DFT results

formula & theory & remark & work of interfacial separation per unit area [J/m2] & W_adh (upper limit 2 × metal surface energy) [J/m2] & wetting angle θ [degrees] \\
\hline
interface between Cu(001) and PbWO4(101) & r2SCAN+rVV10 & this method failed a lab check: a work of adhesion's change between two substrates & 0.72 & 0.72 & 130 \\